Computed values

amorphous Ta2O5, Cr on Ta's site, mean over sites by HSE (remark: this method failed its lab check; a learned potential made the glass) -> effective U for charge state 0 0.45 eV, effective U for charge state -1 0.37 eV, effective U for charge state -2 1.66 eV
amorphous Al₂₈.₅₇Mg₁₄.₂₉O₅₇.₁₄, hydrogen interstitial defect, mean of the individual site values by HSE (remark: this method failed its lab check; a learned potential made the glass) -> effective U for charge state 0 -3.08 eV